Simulation summary

Task: estimate the HSE06 + spin-orbit coupling result for electrons in Sr3Ca2Si2N6 (space group C2/c).
Answer: S (300 K, doping 1e+18 cm⁻³) -388 uV/K, S (300 K, doping 1e+19 cm⁻³) -199 uV/K and S (300 K, doping 1e+20 cm⁻³) -63 uV/K

Task: estimate the HSE06 + spin-orbit coupling result for electrons in alpha-LaS2 (space group P21/c).
Answer: S (300 K, doping 1e+18 cm⁻³) -377 uV/K, S (300 K, doping 1e+19 cm⁻³) -189 uV/K and S (300 K, doping 1e+20 cm⁻³) -55 uV/K

Q: What does HSE06 + spin-orbit coupling give for negative charge carriers (e⁻) in Ag2Si2O5 (space group Pbcn, #60)?
A: The S (300 K, doping 1e+18 cm⁻³) is -432 uV/K, the S (300 K, doping 1e+19 cm⁻³) is -239 uV/K, the S (300 K, doping 1e+20 cm⁻³) is -83 uV/K and the S (300 K, doping 1e+21 cm⁻³) is -21 uV/K.

Q: What does r²SCAN + spin-orbit coupling give for negative charge carriers (e⁻) in Sr2Sb2O2Te3 (space group C2/m, #12) (remark: The undoped crystal's own electrons and holes change the coefficient by 10 μV/K or more up to 10¹⁹ per cm³ at 600 K and up to 10²⁰ at 900 K, and the second set's often at heavier doping and lower temperature too. Those values hang on the gap, and on giving electrons and holes the same relaxation time. r2SCAN usually makes a gap too narrow. HSE06 gives these bands a gap of 0.53 eV)?
A: The S (300 K, doping 1e+18 cm⁻³) is -526 uV/K, the S (300 K, doping 1e+19 cm⁻³) is -330 uV/K, the S (300 K, doping 1e+20 cm⁻³) is -145 uV/K and the S (300 K, doping 1e+21 cm⁻³) is -53 uV/K.

Task: estimate the r²SCAN + spin-orbit coupling result for p-type carriers in PbAl2S4 (space group Cccm, #66).
Answer: S (300 K, doping 1e+18 cm⁻³) 629 uV/K, S (300 K, doping 1e+19 cm⁻³) 432 uV/K, S (300 K, doping 1e+20 cm⁻³) 240 uV/K and S (300 K, doping 1e+21 cm⁻³) 84 uV/K

Task: estimate the r²SCAN + spin-orbit coupling result for holes in Ag2HgGeO4 (space group Fmm2) (remark: The undoped crystal's own electrons and holes change the coefficient by 10 μV/K or more up to 10²¹ per cm³ at 300 K, up to 10²¹ at 600 K and up to 10²¹ at 900 K, and the second set's often at heavier doping and lower temperature too. Those values, of which some even have their sign reversed, hang on the overlap, and on giving electrons and holes the same relaxation time. r2SCAN can close a real gap. HSE06 gives these bands a gap of 0.81 eV).
Answer: S (300 K, doping 1e+18 cm⁻³) -19 uV/K, S (300 K, doping 1e+19 cm⁻³) -16 uV/K, S (300 K, doping 1e+20 cm⁻³) 18 uV/K and S (300 K, doping 1e+21 cm⁻³) 87 uV/K

Q: What does r²SCAN + spin-orbit coupling give for p-type carriers in Hf2ZrGeO8 (space group I-42m, #121)?
A: The S (300 K, doping 1e+18 cm⁻³) is 695 uV/K, the S (300 K, doping 1e+19 cm⁻³) is 497 uV/K, the S (300 K, doping 1e+20 cm⁻³) is 306 uV/K and the S (300 K, doping 1e+21 cm⁻³) is 158 uV/K.

Task: estimate the HSE06 + spin-orbit coupling result for negative charge carriers (e⁻) in BiAlBr6 (space group P-1, #2).
Answer: S (300 K, doping 1e+18 cm⁻³) -596 uV/K, S (300 K, doping 1e+19 cm⁻³) -399 uV/K, S (300 K, doping 1e+20 cm⁻³) -209 uV/K and S (300 K, doping 1e+21 cm⁻³) -41 uV/K

Task: estimate the HSE06 + spin-orbit coupling result for electrons in Na2S2O7 (space group P-1).
Answer: S (300 K, doping 1e+18 cm⁻³) -417 uV/K, S (300 K, doping 1e+19 cm⁻³) -225 uV/K and S (300 K, doping 1e+20 cm⁻³) -75 uV/K

Q: What does HSE06 + spin-orbit coupling give for holes in Sr7Hf(BO3)6 (space group R-3) (remark: The holes are so heavy that they may hop rather than move in bands, which the calculation assumes)?
A: The S (300 K, doping 1e+18 cm⁻³) is 764 uV/K, the S (300 K, doping 1e+19 cm⁻³) is 565 uV/K, the S (300 K, doping 1e+20 cm⁻³) is 366 uV/K and the S (300 K, doping 1e+21 cm⁻³) is 162 uV/K.

Task: estimate the HSE06 + spin-orbit coupling result for negative charge carriers (e⁻) in Li2Sr6Cr2ON8 (space group P-1, #2).
Answer: S (300 K, doping 1e+18 cm⁻³) -600 uV/K, S (300 K, doping 1e+19 cm⁻³) -402 uV/K, S (300 K, doping 1e+20 cm⁻³) -212 uV/K and S (300 K, doping 1e+21 cm⁻³) -81 uV/K

Task: estimate the r²SCAN + spin-orbit coupling result for electrons in LaPO4 (space group P21/c) (remark: The electrons are so heavy that they may hop rather than move in bands, which the calculation assumes).
Answer: S (300 K, doping 1e+18 cm⁻³) -837 uV/K, S (300 K, doping 1e+19 cm⁻³) -638 uV/K, S (300 K, doping 1e+20 cm⁻³) -440 uV/K and S (300 K, doping 1e+21 cm⁻³) -240 uV/K

Q: What does r²SCAN + spin-orbit coupling give for electrons in Sb2Se2S (space group R-3m) (remark: The undoped crystal's own electrons and holes change the coefficient by 10 μV/K or more up to 10¹⁸ per cm³ at 300 K, up to 10¹⁹ at 600 K and up to 10¹⁹ at 900 K, and the second set's often at heavier doping and lower temperature too. Those values, of which some even have their sign reversed, hang on the gap, and on giving electrons and holes the same relaxation time. r2SCAN usually makes a gap too narrow. HSE06 gives these bands a gap of 0.18 eV)?
A: The S (300 K, doping 1e+18 cm⁻³) is -162 uV/K, the S (300 K, doping 1e+19 cm⁻³) is -94 uV/K and the S (300 K, doping 1e+20 cm⁻³) is -50 uV/K.

Task: estimate the HSE06 + spin-orbit coupling result for negative charge carriers (e⁻) in Sr4HfO6 (space group R-3c, #167).
Answer: S (300 K, doping 1e+18 cm⁻³) -692 uV/K, S (300 K, doping 1e+19 cm⁻³) -494 uV/K, S (300 K, doping 1e+20 cm⁻³) -300 uV/K and S (300 K, doping 1e+21 cm⁻³) -118 uV/K

Task: estimate the r²SCAN + spin-orbit coupling result for electrons in HoAgPb (space group P63mc) (remark: The undoped crystal's own electrons and holes change the coefficient by 10 μV/K or more up to 10²¹ per cm³ at 300 K, up to 10²¹ at 600 K and up to 10²¹ at 900 K, and the second set's often at heavier doping and lower temperature too. Those values hang on the overlap, and on giving electrons and holes the same relaxation time. r2SCAN can close a real gap).
Answer: S (300 K, doping 1e+18 cm⁻³) -15 uV/K, S (300 K, doping 1e+19 cm⁻³) -15 uV/K, S (300 K, doping 1e+20 cm⁻³) -15 uV/K and S (300 K, doping 1e+21 cm⁻³) -15 uV/K

Q: What does HSE06 + spin-orbit coupling give for holes in SrLaAuO3 (space group Cmcm)?
A: The S (300 K, doping 1e+18 cm⁻³) is 649 uV/K, the S (300 K, doping 1e+19 cm⁻³) is 451 uV/K, the S (300 K, doping 1e+20 cm⁻³) is 261 uV/K and the S (300 K, doping 1e+21 cm⁻³) is 106 uV/K.

Q: What does HSE06 + spin-orbit coupling give for negative charge carriers (e⁻) in RbLi2(BH4)3 (space group P6222, #180)?
A: The S (300 K, doping 1e+18 cm⁻³) is -413 uV/K, the S (300 K, doping 1e+19 cm⁻³) is -219 uV/K, the S (300 K, doping 1e+20 cm⁻³) is -67 uV/K and the S (300 K, doping 1e+21 cm⁻³) is -12 uV/K.

Task: estimate the r²SCAN + spin-orbit coupling result for negative charge carriers (e⁻) in ZnGa4As4S (space group R3m, #160).
Answer: S (300 K, doping 1e+18 cm⁻³) -175 uV/K, S (300 K, doping 1e+19 cm⁻³) -59 uV/K and S (300 K, doping 1e+20 cm⁻³) -55 uV/K

Q: What does HSE06 + spin-orbit coupling give for p-type carriers in TlBS2 (space group R-3m, #166)?
A: The S (300 K, doping 1e+18 cm⁻³) is 701 uV/K, the S (300 K, doping 1e+19 cm⁻³) is 503 uV/K, the S (300 K, doping 1e+20 cm⁻³) is 307 uV/K and the S (300 K, doping 1e+21 cm⁻³) is 123 uV/K.

Q: What does r²SCAN + spin-orbit coupling give for p-type carriers in Tl2Hg2PdCl8 (space group C2/m, #12) (remark: The holes are so heavy that they may hop rather than move in bands, which the calculation assumes)?
A: The S (300 K, doping 1e+18 cm⁻³) is 711 uV/K, the S (300 K, doping 1e+19 cm⁻³) is 512 uV/K, the S (300 K, doping 1e+20 cm⁻³) is 315 uV/K and the S (300 K, doping 1e+21 cm⁻³) is 122 uV/K.

Q: What does r²SCAN + spin-orbit coupling give for negative charge carriers (e⁻) in ordered Ba0.5Ca0.5O2 (space group P-1, #2)?
A: The S (300 K, doping 1e+18 cm⁻³) is -482 uV/K, the S (300 K, doping 1e+19 cm⁻³) is -288 uV/K, the S (300 K, doping 1e+20 cm⁻³) is -119 uV/K and the S (300 K, doping 1e+21 cm⁻³) is -38 uV/K.

Q: What does HSE06 + spin-orbit coupling give for p-type carriers in Ba3Bi2TeO9 (space group P-3c1, #165)?
A: The S (300 K, doping 1e+18 cm⁻³) is 641 uV/K, the S (300 K, doping 1e+19 cm⁻³) is 442 uV/K, the S (300 K, doping 1e+20 cm⁻³) is 244 uV/K and the S (300 K, doping 1e+21 cm⁻³) is 51 uV/K.

Q: What does r²SCAN + spin-orbit coupling give for holes in BaSb3 (space group C2/m) (remark: The undoped crystal's own electrons and holes change the coefficient by 10 μV/K or more up to 10²⁰ per cm³ at 300 K, up to 10²⁰ at 600 K and up to 10²¹ at 900 K, and the second set's often at heavier doping and lower temperature too. Those values, of which some even have their sign reversed, hang on the overlap, and on giving electrons and holes the same relaxation time. r2SCAN can close a real gap. HSE06 gives these bands no gap)?
A: The S (300 K, doping 1e+18 cm⁻³) is 2 uV/K, the S (300 K, doping 1e+19 cm⁻³) is 2 uV/K, the S (300 K, doping 1e+20 cm⁻³) is 3 uV/K and the S (300 K, doping 1e+21 cm⁻³) is 3 uV/K.

Task: estimate the r²SCAN + spin-orbit coupling result for negative charge carriers (e⁻) in Ba2Mg3F10 (space group C2/m, #12).
Answer: S (300 K, doping 1e+18 cm⁻³) -409 uV/K, S (300 K, doping 1e+19 cm⁻³) -218 uV/K and S (300 K, doping 1e+20 cm⁻³) -71 uV/K

Task: estimate the r²SCAN + spin-orbit coupling result for p-type carriers in Zn2Si2SbAs3 (space group C2, #5) (remark: The undoped crystal's own electrons and holes change the coefficient by 10 μV/K or more up to 10¹⁸ per cm³ at 900 K, and the second set's often at heavier doping and lower temperature too. Those values hang on the gap, and on giving electrons and holes the same relaxation time. r2SCAN usually makes a gap too narrow. HSE06 gives these bands a gap of 1.29 eV).
Answer: S (300 K, doping 1e+18 cm⁻³) 384 uV/K, S (300 K, doping 1e+19 cm⁻³) 216 uV/K, S (300 K, doping 1e+20 cm⁻³) 99 uV/K and S (300 K, doping 1e+21 cm⁻³) 40 uV/K

Task: estimate the HSE06 + spin-orbit coupling result for negative charge carriers (e⁻) in BaSiO3 (barium metasilicate) (space group R-3m, #166).
Answer: S (300 K, doping 1e+18 cm⁻³) -384 uV/K, S (300 K, doping 1e+19 cm⁻³) -196 uV/K and S (300 K, doping 1e+20 cm⁻³) -61 uV/K

Task: estimate the r²SCAN + spin-orbit coupling result for negative charge carriers (e⁻) in Cu3PO4 (copper(I) phosphate) (space group P-43m, #215) (remark: The undoped crystal's own electrons and holes change the coefficient by 10 μV/K or more up to 10²⁰ per cm³ at 300 K, up to 10²⁰ at 600 K and up to 10²⁰ at 900 K, and the second set's often at heavier doping and lower temperature too. Those values, of which some even have their sign reversed, hang on the overlap, and on giving electrons and holes the same relaxation time. r2SCAN can close a real gap. HSE06 gives these bands a gap of 1.15 eV).
Answer: S (300 K, doping 1e+18 cm⁻³) 11 uV/K, S (300 K, doping 1e+19 cm⁻³) 10 uV/K, S (300 K, doping 1e+20 cm⁻³) 5 uV/K and S (300 K, doping 1e+21 cm⁻³) -15 uV/K

Q: What does r²SCAN + spin-orbit coupling give for electrons in BaAu2SnS4 (space group I222) (remark: The undoped crystal's own electrons and holes change the coefficient by 10 μV/K or more up to 10¹⁸ per cm³ at 900 K, and the second set's often at heavier doping and lower temperature too. Those values hang on the gap, and on giving electrons and holes the same relaxation time. r2SCAN usually makes a gap too narrow. HSE06 gives these bands a gap of 1.46 eV)?
A: The S (300 K, doping 1e+18 cm⁻³) is -382 uV/K, the S (300 K, doping 1e+19 cm⁻³) is -193 uV/K, the S (300 K, doping 1e+20 cm⁻³) is -57 uV/K and the S (300 K, doping 1e+21 cm⁻³) is -42 uV/K.

Q: What does r²SCAN + spin-orbit coupling give for p-type carriers in CaCl2·2H2O (space group Pbcn, #60)?
A: The S (300 K, doping 1e+18 cm⁻³) is 781 uV/K, the S (300 K, doping 1e+19 cm⁻³) is 583 uV/K, the S (300 K, doping 1e+20 cm⁻³) is 384 uV/K and the S (300 K, doping 1e+21 cm⁻³) is 189 uV/K.

Task: estimate the r²SCAN + spin-orbit coupling result for negative charge carriers (e⁻) in BaSn2O3 (space group Imma, #74) (remark: The undoped crystal's own electrons and holes change the coefficient by 10 μV/K or more up to 10¹⁸ per cm³ at 900 K, and the second set's often at heavier doping and lower temperature too. Those values hang on the gap, and on giving electrons and holes the same relaxation time. r2SCAN usually makes a gap too narrow. HSE06 gives these bands a gap of 1.28 eV).
Answer: S (300 K, doping 1e+18 cm⁻³) -456 uV/K, S (300 K, doping 1e+19 cm⁻³) -262 uV/K, S (300 K, doping 1e+20 cm⁻³) -98 uV/K and S (300 K, doping 1e+21 cm⁻³) -24 uV/K

Q: What does r²SCAN + spin-orbit coupling give for holes in In2SiF6 (space group Fmmm)?
A: The S (300 K, doping 1e+18 cm⁻³) is 531 uV/K, the S (300 K, doping 1e+19 cm⁻³) is 334 uV/K, the S (300 K, doping 1e+20 cm⁻³) is 147 uV/K and the S (300 K, doping 1e+21 cm⁻³) is 34 uV/K.

Task: estimate the r²SCAN + spin-orbit coupling result for negative charge carriers (e⁻) in CoGa3 (space group P42/mnm, #136) (remark: The undoped crystal's own electrons and holes change the coefficient by 10 μV/K or more up to 10²¹ per cm³ at 300 K, up to 10²¹ at 600 K and up to 10²¹ at 900 K, and the second set's often at heavier doping and lower temperature too. Those values hang on the overlap, and on giving electrons and holes the same relaxation time).
Answer: S (300 K, doping 1e+18 cm⁻³) -5 uV/K, S (300 K, doping 1e+19 cm⁻³) -5 uV/K, S (300 K, doping 1e+20 cm⁻³) -5 uV/K and S (300 K, doping 1e+21 cm⁻³) -7 uV/K